{"formula": "La₂WN₃", "sg": "No. 12", "xc": "r²SCAN", "unit cell volume [Å³]": 375.4, "number of formula units Z": 4}